Computed values

[r2SCAN] La3Nb2N6 in I4/mmm: Δa/a (%) per 1% ΔV/V = 0.30, percent expansion of the c axis for 1% volume expansion = 0.40
[r2SCAN] intermetallic FeIr5 in P2/m, no. 10: absolute value of the spin moment μS at the Fe site (SOC included) = 3.22 μ_B
[r2SCAN] Ca3Ge(SO4)2(OH)6·3H2O in P63/mmc: effective mass of holes in the a–b plane = 3.1 m_0
[r2SCAN] intermetallic Co2NiCu in P3m1, no. 156: min. optical phonon freq. at Γ (imag. as negative) = 90.46 cm-1